Simulation summary

| Compound | Space group | Theory | Result |
|---|---|---|---|
| Cd₄S₃Se | Pm | Stillinger-Weber (force field) | volume of the conventional unit cell 408.4 Å³; number of formula units Z 2 |
| Zr2GaP | R-3m | GGA-PBEsol | conventional cell volume (hexagonal axes) 225.5 Å³; number of atoms in the cell 12 |